First-principles data

Within PET-OMat-S+D3(BJ) (machine-learned potential), MgZnCdSSe2 (Cc, no. 9) is found to have a heat of formation of -0.88 eV atom⁻¹.
Zr5In2C3 (R-3m, no. 166) was studied in PET-OMAD-S (machine-learned potential), where its heat of formation equals -0.83 eV atom⁻¹.
Nb2SiC (P63/mmc) was studied in r2SCAN, where its heat of formation equals -0.61 eV atom⁻¹.
α-quartz GeO2 (P3121, no. 152) was studied in PET-OMATPES (a learned potential that was trained on r²SCAN), at its own relaxed structure and not DFT's, where its heat of formation equals -1.73 eV atom⁻¹. Experimentally, it has a formation enthalpy of -132.58 kcal/mol (hexagonal, 298 K, fluorine bomb calorimetry).
Within r2SCAN, La5Ru2Pt (I4/mcm, no. 140) is found to have a heat of formation of -0.51 eV atom⁻¹.
Zn4BeO5 (Cmc21, no. 36) was studied in r2SCAN, where its heat of formation equals -1.88 eV atom⁻¹.
Within r2SCAN, Ca2PdAg (P21/m, no. 11) is found to have a heat of formation of -0.51 eV atom⁻¹.
Mg6S5Se (C2/m, no. 12) was studied in PET-MAD-S 1.6 (machine-learned potential), where its heat of formation equals -1.66 eV atom⁻¹.
ScZrCu2Ga2 (P-6m2, no. 187) was studied in r2SCAN, where its heat of formation equals -0.53 eV atom⁻¹.
Hf3NbN (Pm-3m, no. 221) was studied in HSE06 (remark: doubtful: it includes the strain energy of another functional's geometry), where its heat of formation equals -0.78 eV atom⁻¹.
VPd3Se4 (P-43m, no. 215) was studied in HSE06, where its heat of formation equals -0.53 eV atom⁻¹.
Within r²SCAN+U, NiOs2O6 (P42/mnm, no. 136) is found to have a heat of formation of -1.25 eV atom⁻¹.
Within PBEsol, PbHg2SeTe2 (Cm, no. 8) is found to have a heat of formation of -0.15 eV atom⁻¹.
Sc2TiNiCu2Al3 (Amm2, no. 38) was studied in r2SCAN, where its heat of formation equals -0.50 eV atom⁻¹.
Within r2SCAN, Hf(SeO3)2 (P21/c, no. 14) is found to have a heat of formation of -1.81 eV atom⁻¹.
Within SevenNet-0 (machine-learned potential), CsKRb2Br4F4 (Amm2, no. 38) is found to have a heat of formation of -1.86 eV atom⁻¹.
Within vdW-DF3-opt2, Na4Bi3 (Immm) is found to have a heat of formation of -0.32 eV atom⁻¹.
InAlSe2 (I4/mcm, no. 140) was studied in r2SCAN, where its heat of formation equals -0.85 eV atom⁻¹.
Laves phase U2Fe3Ge (P63/mmc) was studied in r2SCAN, where its heat of formation equals -0.15 eV atom⁻¹.
Within LAK, Bi3O4Cl (P4/mmm) is found to have a heat of formation of -1.46 eV atom⁻¹.
Within SCAN+rVV10, Sc2SiO (R-3m, no. 166) is found to have a heat of formation of -1.87 eV atom⁻¹.
Ca2YN2 (P-3m1, no. 164) was studied in r2SCAN, where its heat of formation equals -1.31 eV atom⁻¹.
Within r²SCAN+rVV10, YbSiBr6 (P1, no. 1) is found to have a heat of formation of -1.39 eV atom⁻¹.
Within r²SCAN+rVV10, In2S3 (I41md, no. 109) is found to have a heat of formation of -0.66 eV atom⁻¹. In experiments on In2S3 (SOL-A), the formation enthalpy is -85 kcal/mol (298 K).
Ba3SrTa2O9 (P-3m1, no. 164) was studied in MS1, where its heat of formation equals -3.10 eV atom⁻¹.
W4BC (Pca21, no. 29) (2 + 2 superlattice) was studied in PBEsol, where its heat of formation equals -0.11 eV atom⁻¹.
Cr2C (Pnma, no. 62) was studied in r2SCAN, where its heat of formation equals 0.10 eV atom⁻¹.
Within r2SCAN, Rb4IrO5 (I4, no. 79) is found to have a heat of formation of -1.29 eV atom⁻¹.
SrYbF5 (C2/c, no. 15) was studied in r2SCAN, where its heat of formation equals -4.20 eV atom⁻¹.
Within r²SCAN+rVV10, C6H9NO6 (Cc) is found to have a heat of formation of -0.67 eV atom⁻¹.
Sr2AcPaSb4 (P2/m, no. 10) was studied in r²SCAN+rVV10, where its heat of formation equals -1.14 eV atom⁻¹.
Within r2SCAN, Ba2Al4Ge3Si (P-4m2, no. 115) is found to have a heat of formation of -0.34 eV atom⁻¹.